{"formula": "NbCo4Al5", "sg": "P4/mmm", "xc": "HSE06", "remark": "without LO-TO splitting", "highest zone-center phonon frequency [cm⁻¹]": 447}